First-principles data

crystal & symmetry & case & method & result \\
\hline
SrCuAg & P-6m2 & - & r²SCAN & shear modulus 19.8 GPa; Young's modulus 52.1 GPa; Poisson ratio 0.31; density 5.88 g/cm³; hydrostatic bulk modulus 44.1 GPa; universal anisotropy index 0.33 \\
Y4ScCu5 & P4/mmm, no. 123 & - & r²SCAN & permittivity at 633 nm (ε1) -2.9; permittivity at 633 nm (ε2) 5.9 \\
Sc2Pd3Al9 & C2/c, no. 15 & - & r²SCAN & magnetisation 0.048 T; spin polarisation at Fermi level 52 % \\
P4/nmm ThOTe(001)/F-43m GaAs(110) interface, fit 2 & - & - & r2SCAN+rVV10 with HSE06 band edges & valence offset (film less substrate) -0.275 eV; conduction offset (film less substrate) -1.04 eV \\
Rb5OIBr2 & Immm, no. 71 & - & r2SCAN+rVV10 & elastic constant (C44) 10.6 GPa; elastic constant (C55) 4.0 GPa; elastic constant (C66) 5.0 GPa \\
Li6I5Br & C2/m, no. 12 & - & r2SCAN shifted to the HSE06 gap + spin-orbit coupling & onset of direct absorption at 1 per μm 5.21 eV; theoretical onset above band gap 0.39 eV; onset of direct absorption at 10 per μm 5.61 eV; direct absorption at 589 nm 0.00 per μm; efficiency of an ideal solar cell 0.5 μm thick by direct absorption 0.0 % \\
orthorhombic GdAlO3 & - & - & HSE06, on the structure from r2SCAN & electronic permittivity 3.93 \\
TaB6 & P-3m1 & - & r²SCAN & volume 8.2 Å³ per atom \\
Ti4GaAs & P4/mcc, no. 124 & - & r²SCAN & plasma frequency 2.87 eV; rms Fermi velocity 3.36 ×10⁵ m/s; resistivity times mean free path 22.2 ×10⁻¹⁶ Ω m²; lowest plasma frequency 2.28 eV; highest plasma frequency 3.79 eV; resistivity times mean free path along best axis 13.6 ×10⁻¹⁶ Ω m² \\
Ca2Pt2Ag & Immm, no. 71 & - & r²SCAN & states at the Fermi level per eV per atom of its element (Ca 3d) 0.18; states at the Fermi level per eV per atom of its element (Pt 5d) 0.19; states at the Fermi level per eV per atom of its element (Ag 4d) 0.057 \\
VZrCN & R3m, no. 160 & uniaxial [0001] strain of +1% & SevenNet-l3i5 (machine-learned potential) & energy relative to the unstrained cell 1.201 meV/atom; uniaxial stress, positive in tension 3.592 GPa \\
HfV2Ta6C6 & Immm & -3.6% biaxial strain in the (010) plane & r²SCAN & longest distance from Hf to its first shell of neighbours 2.189 Å; strain normal to the (010) plane 3.003 % \\
Er4Rh7Sb6 & Im-3m & - & r²SCAN & reflectance (450 nm) 43 %; reflectance (550 nm) 51 %; reflectance (633 nm) 54 %; reflectance (650 nm) 54 % \\
VSbO3 & R-3, no. 148 & - & r2SCAN+rVV10 & formation energy -2.08 eV per atom \\
Au4SnP10 & R3m & holes & HSE06 + spin-orbit coupling & Seebeck coefficient at 300 K (doping 1e+18 per cm³) 1 μV/K; Seebeck coefficient at 300 K (doping 1e+19 per cm³) 4 μV/K; Seebeck coefficient at 300 K (doping 1e+20 per cm³) 23 μV/K; Seebeck coefficient at 300 K (doping 1e+21 per cm³) 27 μV/K \\
Sr5O(PO4)3 & P63/m, no. 176 & - & r²SCAN & volume 14.4 Å³ per atom \\